First-principles data

According to r2SCAN-L, perovskite CaCsH3 has a volume of the unit cell of 95.56 Å³, a number of formula units Z of 1 and a volume per atom of 19.11 Å³.

According to vdW-DF-cx, trigonal CdPbSe4Zn2 (P3m1) has a volume of the unit cell (Z = 1) of 224.7 Å³.

According to r2SCAN, LaIn2Sn (P4/mmm) has a volume of the unit cell (4 atoms) of 109.4 Å³ and a volume per atom of 27.35 Å³.

At the r2SCAN level, orthorhombic CFeLa2 (Immm) shows a volume of the unit cell of 207.1 Å³, a number of atoms in the cell of 8 and a volume per atom of 25.89 Å³.